Simulation summary

With GW (G₀W₀@PBE), we obtain for rock-salt LiCl (Fm3̄m) a calculated band gap of 9.0 eV. In the lab, it shows a band gap of 9.4 eV (NaCl structure).

With MACE-MPA-0+D3(BJ) (machine-learned potential), we obtain for a carbon dopant on a nitrogen site (site 2 of 4) in Sc₅AlN₆ (P2/m) (1 out of 12) an energy of substitution of 3.9 eV.

With PBE, we obtain for Pt₂CuAl (P3m1) (cell parameters taken from Ag₂CuAl) an average DOS within approximately ±0.2 eV of the Fermi level of 0.442 states/eV per atom and a mean magnitude of the group velocity on the Fermi surface of 5.455 10⁵ m/s.

With VASP (PBEsol), we obtain for GaAs with 1×10¹⁷ cm⁻³ Ge at +0.45% strain (remark: the next with an even envelope) an energy separation to the next level of 14.8 meV.